Calculated properties

crystal & symmetry & case & method & remark & result \\
\hline
monoclinic AgPdO$_{2}$ & P2/m & - & r²SCAN & - & elastic constant (C11) 177 GPa; elastic constant (C12) 79.2 GPa; elastic constant (C13) 111 GPa; elastic constant (C22) 232 GPa; elastic constant (C23) 104 GPa; elastic constant (C33) 246 GPa \\
rhombohedral RbBe$_{2}$MoF$_{8}$ & R-3 & - & HSE06 & - & calculated least direct gap 5.36 eV \\
rhombohedral KTaO$_{3}$ & R-3 & (11-20) surface, 8.1 Å thick & r²SCAN+rVV10 & - & surface ionization energy 6.91 eV \\
trigonal MgGeIrO$_{6}$ & P-31c & - & r²SCAN and HSE06 & - & highest polar longitudinal frequency 720 cm-1 \\
monoclinic BiGaAl$_{2}$O$_{6}$ & C2/c & - & r²SCAN & - & calculated least direct gap 3.31 eV; calculated band gap with spin-orbit coupling 2.74 eV \\
monoclinic Mg$_{3}$Hf$_{2}$ZrN$_{6}$ & C2/m & - & r²SCAN & - & rms displacement along one axis at 0 K (Mg) 0.051 Å; rms displacement along one axis at 0 K (Hf) 0.027 Å; rms displacement along one axis at 0 K (Zr) 0.032 Å; rms displacement along one axis at 0 K (N) 0.051 Å \\
rhombohedral Al$_{2}$PbBr$_{6}$ & R3 & in the Ga$_{2}$PbBr$_{6}$ lattice & HSEsol & - & calculated band gap 3.17 eV \\
SrGaTaO5 & C2/c & -0.75% uniaxial strain along [010] & r²SCAN & - & calculated smallest direct gap 4.182 eV \\
hexagonal Hf$_{4}$AlC$_{2}$S & P-6m2 & - & r²SCAN & - & electron phonon coupling lambda 0.17; three lowest branches share of lambda 17 %; superconducting temperature 0.00 K; superconducting temperature anisotropic 0.00 K; Sommerfeld coefficient with phonon enhancement 4.1 mJ/(K² mol of formula units); states of both spins at Fermi level 0.18 per eV per atom \\
monoclinic KTl$_{2}$CrCl$_{6}$ & P2$_{1}$/c & - & r²SCAN+U+rVV10 & - & mean spins with what they induce (Cr) 3 μB \\
rhombohedral CsErS$_{2}$ & R-3m & (0001) in-plane biaxial strain of -1.2% & PBEsol & - & largest spin moment on one atom 2.789 μB; energy relative to the unstrained cell 2.092 meV/atom; mean in-plane stress, positive in tension -1.019 GPa \\
monoclinic Mo$_{4}$Al$_{3}$Ge$_{5}$ & Pm & - & r²SCAN & - & density 7.26 g/cm³; energy above competing phases 144 meV/atom; cohesive energy 4.48 eV/atom; states at Fermi level 0.69 per eV per atom \\
SrN3F & P21/m & - & r²SCAN & - & lowest optical phonon at the zone centre (negative if imaginary) 85.62 cm⁻¹; mean electronic relative permittivity 2.732; long-wavelength refractive index (mean over directions) 1.653 \\
Zr4FePt & P4/mcc & - & r²SCAN & - & electrons per atom (filled shells, Zr 4d) 3.1; band centre from the Fermi level (filled shells, Zr 4d) -1.54 eV; electrons per atom (filled shells, Fe 3d) 6.8; band centre from the Fermi level (filled shells, Fe 3d) -2.35 eV; electrons per atom (filled shells, Pt 5d) 8.8; band centre from the Fermi level (filled shells, Pt 5d) -4.23 eV \\
tetragonal RbNa(SH)$_{2}$ & I4/m & - & r²SCAN & - & mean electron mass 0.38 electron masses \\
orthorhombic Sr$_{3}$Ni$_{2}$O$_{5}$ & Immm & - & r²SCAN+U & - & highest polar longitudinal frequency 670 cm-1 \\
In2SnPb & I-4m2 & -1% uniaxial strain along [010] & r²SCAN & - & volume 28.0 Å³ per atom \\
monoclinic ZrO$_{2}$ & P2$_{1}$/c & $\mathrm{Mg_{Zr}}$-$\mathrm{Mg_{Zr}}$ & HSE06 & the host may rearrange around Mg_Zr–Mg_Zr(0) & binding energy (positive if they attract) (Mg_Zr(0) + Mg_Zr(0) → Mg_Zr–Mg_Zr(0)) 1.15 eV \\
InGa6Sb3As4 & R3m & - & r²SCAN & - & energy of formation -0.29 eV per atom \\
cubic RbYbF$_{3}$ & Pm-3m & - & r²SCAN & - & mean Bader basin volume (Rb) 27.5 Å³; mean Bader basin volume (Yb) 14.6 Å³; mean Bader basin volume (F) 17.2 Å³ \\
tetragonal ZnIn$_{2}$SnP$_{4}$ & I-42m & - & r²SCAN & - & nearest neighbours (Zn–P) 2.40 Å; nearest neighbours (Sn–P) 2.53 Å; nearest neighbours (In–P) 2.55 Å \\
Ta2Ge & I4/mmm & - & r²SCAN & - & volume 17.0 Å³ per atom \\
triclinic Cu$_{15}$B$_{16}$Se$_{31}$(OH) & P1 & - & r²SCANh & - & net moment 0.00 μB per atom \\
hexagonal Ni$_{2}$Pb & P6$_{3}$/mmc & (11-20) surface, slab: large & RPBE & - & adsorption energy of S by RPBE -1.86 eV \\
tetragonal ordered Cs$_{0.5}$Li$_{0.5}$Te & I-42d & - & r²SCAN+rVV10 & - & quadrupole coupling size (Li) 0.070 MHz; highest NQR line (Li) 0.035 MHz; field gradient Vzz (Te) 74.0 ×10²¹ V/m² \\
monoclinic C$_{6}$H$_{8}$N$_{2}$ & P2$_{1}$/c & - & r²SCAN+rVV10 & - & mean Bader basin volume (C) 9.3 Å³; mean Bader basin volume (H) 6.5 Å³; mean Bader basin volume (N) 15.7 Å³ \\
C6H16GaNO & P21 & - & r²SCAN+rVV10 & - & energy above hull 124 meV/atom; cohesive energy 4.03 eV/atom; density 1.49 g/cm³ \\
trigonal Na$_{2}$(NH$_{3}$)$_{2}$B$_{12}$H$_{12}$ & P-3m1 & - & r²SCAN+rVV10 & - & gap slope with pressure 106 meV/GPa; calculated gap slope with log volume -1.79 eV; calculated least direct gap slope with log volume -2.22 eV; hydrostatic bulk modulus 16.8 GPa \\
orthorhombic CuMnGeS$_{4}$ & Imma & - & r²SCAN & - & highest phonon frequency 381 cm-1; mean phonon frequency 209 cm-1; Debye temperature of the mean phonon frequency 400 K; widest phonon gap 0 cm-1; zero point energy 38.8 meV/atom; isochoric specific heat at 298 K 0.497 J/(g K) \\
L12 Ni$_{3}$Ge & - & - & r²SCAN & - & mean linear thermal expansion at 300 K in the full quasi-harmonic approximation by r2SCAN 13.2 10⁻⁶/K; share of the positive part of the expansion at 300 K that modes with a negative Grüneisen parameter cancel, by r2SCAN 0.00 %; product of Young's modulus and the square of r2SCAN's mean linear expansion at 300 K 38.5 J/(m³ K²) \\
vertical PbFI/WSi$_{2}$N$_{4}$ heterostructure of monolayers & - & - & r²SCAN+rVV10 with HSE06 band edges & this method failed a lab check: barrier for holes & hole barrier from the lower sheet into the upper 1.265 eV \\
hexagonal RbLiCrO$_{4}$ & P6$_{3}$ & - & WC & doubtful: it includes the strain energy of another functional's geometry & energy of formation -2.07 eV per atom \\